[r2SCAN] Sn₃Sr₁₄As₁₂ (R3): cell volume (hexagonal axes) = 2593 Å³, number of atoms in the cell = 87
[PBEsol] tetragonal SiS2 (I-42d): cell volume (12 atoms) = 259.8 Å³
[MACE-MPA-0 (machine-learned potential)] Fe₃Ta₂Ti (P4/mmm): cell volume (Z = 1) = 83.12 Å³
[r2SCAN+rVV10] BiBa₃O₅ (P4/m): cell volume (Z = 2) = 344.0 Å³
[r2SCAN] Co₁₅Fe₂La₂ (R-3m): cell volume (hexagonal axes, 57 atoms) = 758.1 Å³
[PBE+D3(BJ)] WSTe (P3m1): cell volume = 246.5 Å³, number of atoms in the cell = 12
[LDA] Cd₂MgS₃ (I-4m2): cell volume (Z = 2) = 277.2 Å³
[LDA] cubic lithium sulfide: cell volume = 172.6 Å³, number of atoms in the cell = 12, volume per atom = 14.38 Å³
[PET-OMat-S (machine-learned potential)] SnZn₂Li₆Ir₆Ge (Fmm2): cell volume (64 atoms) = 898.8 Å³
[PBEsol+D3] cubic perovskite cesium cadmium bromide: cell volume = 159.4 Å³, number of atoms in the cell = 5
[r2SCAN] Hf₄Sr₂PbBaO₁₂ (P4/mmm): cell volume (Z = 1) = 280.4 Å³
[BLYP] Tl₂BrI (P4/mmm): cell volume = 184.4 Å³, number of atoms in the cell = 4
[PET-MAD-S 1.6 (machine-learned potential)] CuGe₂P₃ (Cc): cell volume (24 atoms) = 461.5 Å³, volume per atom = 19.23 Å³
[PBEsol] BeLi₂SiTe₄ (P1): cell volume = 452.0 Å³, number of formula units Z = 2
[r2SCAN+rVV10] FeOCl-type titanium nitride bromide: cell volume = 109.4 Å³, number of formula units Z = 2
[r2SCAN] TiV2TaSi4 (Pmm2): cell volume = 113.2 Å³, number of formula units Z = 1
[AM05] half-Heusler MgCuSb (F-43m): cell volume (Z = 4) = 239.2 Å³, volume per atom = 19.93 Å³
[HSE06] potassium selenide (Pnma): cell volume = 414.8 Å³, number of formula units Z = 4
[PBEsol] Al₂RhMo₅ (P-4m2): cell volume = 118.2 Å³, number of atoms in the cell = 8
[r2SCAN+D3(BJ)] barium oxide (P4/nmm): cell volume (4 atoms) = 79.71 Å³
[r2SCAN] OsTe₁₅O₄₈ (R-3): cell volume (hexagonal axes) = 2214 Å³, number of formula units Z = 3
[r2SCAN+rVV10] CrMn₂F₆ (P2₁/c): cell volume (Z = 2) = 228.2 Å³
[SevenNet-0 (machine-learned potential)] Ga₃Co₂Fe (P4/mmm): cell volume = 73.00 Å³, number of formula units Z = 1
[PET-OMat-S (machine-learned potential)] Zr₂Y₄CN₅ (C2/m): cell volume (24 atoms) = 335.6 Å³